1. trigonal Cd2Mn2SeTe3 (space group P3m1, trigonal): PBEsol (remark: not the ground state) net magnetic moment 10.00 μB per formula unit
2. monoclinic PbSSeSn (space group Cm, monoclinic): vdW-DF3-opt2 net magnetic moment 0.00 μB per formula unit
3. NaLiMgCoF6 (space group R3): rVV10+U (remark: another spin order may be lower) net magnetic moment 3.0 μB per formula unit
4. monoclinic CuF4Zn (space group C2/c, monoclinic): r²SCAN+U net magnetic moment 0.00 μB per formula unit
5. trigonal Be4C3Mn2 (space group P-3m1, trigonal): r²SCAN+rVV10 net magnetic moment 0.00 μB per formula unit
6. orthorhombic C2CuK2O6 (space group Fdd2, orthorhombic): LDA+U net magnetic moment 1.00 μB per formula unit
7. tetragonal ClPrS (space group P4/nmm, tetragonal): PBEsol (remark: another spin order may be lower) net magnetic moment 2.00 μB per formula unit
8. ScHfPt (space group Fddd): PBE net magnetic moment 0.00 μB per formula unit
9. tetragonal As2Mg2Sr (space group I4/mmm, tetragonal): PBE net magnetic moment 0.00 μB per formula unit
10. ZnInGaP4H4 (space group I-4): HSE06 net magnetic moment 0.00 μB per formula unit
11. orthorhombic B4Fe2Mo (space group Immm, orthorhombic): PBE net magnetic moment 0.00 μB per formula unit
12. orthorhombic Co2O6Te (space group P21212, orthorhombic): r2SCAN net magnetic moment 0.00 μB per formula unit
13. orthorhombic FeMgO2 (space group Fddd, orthorhombic): r²SCAN+U net magnetic moment 0.00 μB per formula unit
14. tetragonal Al4Co5Ti (space group P4/mmm, tetragonal): TM (remark: other calculations of this phase find no net moment) net magnetic moment 0.98 μB per formula unit
15. trigonal MoO9Te3 (space group P31c, trigonal): PBEsol net magnetic moment 0.00 μB per formula unit
16. tetragonal CoMn3Ni12 (space group P4/mmm, tetragonal): r2SCAN net magnetic moment 21.1 μB per formula unit